Calculated properties

According to r²SCAN+rVV10, monoclinic ordered Cd₀.₇₅Zn₀.₂₅S₀.₇₅Te₀.₂₅ (space group Pm, #6) has a formation energy of -0.8 eV per atom. At the PET-MAD-S 1.6 (machine-learned potential) level, tetragonal InCuAg (space group I4/mmm, #139) shows a formation energy of 0.1 eV per atom. At the WC level, tetragonal PtTiGe (space group P4/nmm, #129) (remark: doubtful: it includes the strain energy of another functional's geometry) shows a formation energy of -0.6 eV per atom. According to DFT (r2SCAN), monoclinic ZrO2 (space group P21/c) has a formation energy of -3.7 eV per atom. When it is measured, the formation enthalpy is -1100.6 kJ/mol (monoclinic, 298 K). According to DFT (r2SCAN), hexagonal GaCuTa₄C₂ (space group P6̄m2, #187) has a formation energy of -0.4 eV per atom. At the r²SCAN+rVV10 level, Cs3RbSc2Br9 (space group P-3m1) shows a formation energy of -2.0 eV per atom. At the SevenNet-0 (machine-learned potential) level, monoclinic Lu₅Y₃O₄ (space group C2, #5) shows a formation energy of -2.0 eV per atom. According to r²SCAN+rVV10, cubic ordered GaSb₀.₇₅P₀.₂₅ (space group P4̄3m, #215) has a formation energy of -0.2 eV per atom.